First-principles data

| Crystal | Symmetry | Method | Remark | Result |
|---|---|---|---|---|
| Fm-3m Pt(100) on P4/nmm BiOBr(001) | - | r2SCAN+rVV10 | - | shortest nearest-neighbor distance across the interface 2.52 Å; interface dipole potential 1.05 eV |
| a-Al22.4La12.6Si5.7O49.8N9.5 | - | r2SCAN with HSE06's shift | a learned potential made the glass | real part of the refractive index at 633 nm 1.870 |
| Ba2RhNbO6 | P6_3/mmc | r2SCAN + SOC | - | spin splitting ΔEVB 0.00 meV; valence-band linear Rashba/Dresselhaus spin-splitting coefficient 0.00 eV Å; CB spin splitting 0.00 meV; spin-splitting parameter α of the conduction band 0.00 eV Å |
| SrAl3CmO7 | Cmm2 | HSE06 | - | calculated minimum direct band gap 5.63 eV; bandgap calculated with spin–orbit coupling (SOC) 4.86 eV |